Compound  Space group  System  Method  Remark  Result  measured
Au3In4  C2/m  neutral B interstitial, 28-atom cell  HSE06  -  mean density of states in a window of roughly ±0.4 eV centred on EF 0.304 states/eV per atom  -
monoclinic Al4Cu5Ni  Cm, No. 8  -  HSEsol  -  mean density of states in a window of roughly ±0.4 eV centred on EF 0.252 states/eV per atom  -
Ti5Si3N  P63/mcm  neutral Ti vacancy (17-fold site), 36-atom cell  PBEsol  -  mean density of states in a window of roughly ±0.4 eV centred on EF 0.579 states/eV per atom  -
tetragonal CuAgTiZr  P4mm, No. 99  -  BEEF-vdW  -  mean density of states in a window of roughly ±0.4 eV centred on EF 0.663 states/eV per atom; formation energy referenced to the P4mm phases of Ti2AgCu and Zr2AgCu 11.87 meV atom⁻¹  -
monoclinic PdCaSi  P21/c, No. 14  cobalt replacing palladium, 1/8 substitution  PBEsol  -  mean density of states in a window of roughly ±0.4 eV centred on EF 0.406 states/eV per atom  -
V2NiAu  P4/mmm  -  HSE06  -  mean density of states in a window of roughly ±0.4 eV centred on EF 0.645 states/eV per atom  -
monoclinic Ni2CoSi3P6  C2, No. 5  -  LAK  -  mean density of states in a window of roughly ±0.4 eV centred on EF 0.444 states/eV per atom  -
orthorhombic Al3AgSc4  Pmmm, No. 47  neutral antisite scandium on the aluminum sublattice (site 1 of 2), cell size N_atoms = 32  LDA  -  mean density of states in a window of roughly ±0.4 eV centred on EF 0.848 states/eV per atom  -
monoclinic Cu4Ni3Hf2  C2/m, No. 12  zirconium replacing hafnium, 1/8 substitution  PBEsol  -  mean density of states in a window of roughly ±0.4 eV centred on EF 0.537 states/eV per atom  -
tetragonal CuBa2O2F2  I4/mmm, No. 139  -  PBEsol  -  mean density of states in a window of roughly ±0.4 eV centred on EF 0.120 states/eV per atom  -
hexagonal InZnHf4N2  P-6m2, No. 187  aluminum replacing zinc, 1/4 substitution  HSE06  -  mean density of states in a window of roughly ±0.4 eV centred on EF 0.272 states/eV per atom  -
trigonal ordered Si1.5Sn0.5C  P3m1, No. 156  -  LDA  -  mean density of states in a window of roughly ±0.4 eV centred on EF 0.130 states/eV per atom  -
Co2AlSi2  P-3m1  Ir substituting for Co, 1 in 18  r2SCAN  -  mean density of states in a window of roughly ±0.4 eV centred on EF 0.314 states/eV per atom  -
tetragonal Ir3Ru  P4/mmm, No. 123  neutral vacancy on the iridium sublattice (next to 12 Ir), cell size N_atoms = 32  r2SCAN+rVV10  -  mean density of states in a window of roughly ±0.4 eV centred on EF 0.883 states/eV per atom  -
tetragonal Bi2AuY  P4/mmm, No. 123  indium replacing bismuth, 1/16 substitution  HSE06  -  mean density of states in a window of roughly ±0.4 eV centred on EF 0.392 states/eV per atom  -
trigonal Nb3Ta5C2N2  P3m1, No. 156  neutral vacancy on the tantalum sublattice (site 3 of 5), cell size N_atoms = 48  rMS-RPBEl  -  mean density of states in a window of roughly ±0.4 eV centred on EF 0.399 states/eV per atom  -
K4PtP2  R-3m  Sr substituting for K (6-fold site), 1 in 16  r2SCAN+rVV10  doubtful: a missing or small moment may come from starting with too little spin, or none  mean density of states in a window of roughly ±0.4 eV centred on EF 0.632 states/eV per atom  -
tetragonal Ni3Pt2CoSi6  P4mm, No. 99  uniaxial ε_[110] = +1%, ε⊥ = 0  LAK  -  mean density of states in a window of roughly ±0.4 eV centred on EF 0.232 states/eV per atom  -
trigonal PtSn2TaSe8  P3m1, No. 156  gallium replacing tin (site 2 of 2), x_Ga = 25%  r2SCAN+rVV10  -  mean density of states in a window of roughly ±0.4 eV centred on EF 0.323 states/eV per atom  -
TaW  P-1  -  HSE06  -  mean density of states in a window of roughly ±0.4 eV centred on EF 0.604 states/eV per atom  -
tistarite (Ti2O3)  -  vanadium replacing titanium, 1/16 substitution  r2SCAN+D3(BJ)-ATM  -  mean density of states in a window of roughly ±0.4 eV centred on EF 0.399 states/eV per atom; spin polarisation near the Fermi level 2.01 %; total magnetic moment per cell 1.843 μB; maximum local spin moment 1.893 μB  -
Ag2Sn2Te3  P21/c  -  PBEsol  -  mean density of states in a window of roughly ±0.4 eV centred on EF 0.280 states/eV per atom  -
monoclinic Pd3PtP  C2/m, No. 12  zinc replacing platinum, 1/6 substitution  HSE06  -  mean density of states in a window of roughly ±0.4 eV centred on EF 0.280 states/eV per atom  -
monoclinic NbTiHf2Si8  Pm, No. 6  neutral antisite hafnium on the silicon sublattice (site 1 of 8), cell size N_atoms = 24  HSE06  -  mean density of states in a window of roughly ±0.4 eV centred on EF 0.302 states/eV per atom  -
monoclinic Rh3IrFe  Cm, No. 8  -  PBEsol  not the ground state  mean density of states in a window of roughly ±0.4 eV centred on EF 1.182 states/eV per atom; spin polarisation near the Fermi level 3.97 %; GH 154.8 GPa; polycrystalline Young's modulus (Hill) 390.7 GPa; max. Γ phonon freq. (computed cell) 233.5 cm-1; maximum local spin moment 2.649 μB  -
Rh2O3(II)-type Fe2O3  -  -  PBEsol  -  mean density of states in a window of roughly ±0.4 eV centred on EF 0.778 states/eV per atom; spin polarisation near the Fermi level -82.86 %; maximum local spin moment 0.887 μB  Fe2O3 (α, corundum, R-3c): ordered moment 5 μB (for Fe, approximate, neutron diffraction)
orthorhombic SnCd2S3  Immm, No. 71  -  PBEsol  -  mean density of states in a window of roughly ±0.4 eV centred on EF 0.129 states/eV per atom  -
CoNi5  Cmmm  -  GAM  -  mean density of states in a window of roughly ±0.4 eV centred on EF 1.343 states/eV per atom; spin polarisation near the Fermi level -79.48 %; maximum local spin moment 1.925 μB  -
trigonal Ti4HfSe8Te2  P-3m1, No. 164  zirconium replacing titanium (site 1 of 2), 1/12 substitution  HISS  -  mean density of states in a window of roughly ±0.4 eV centred on EF 0.227 states/eV per atom  -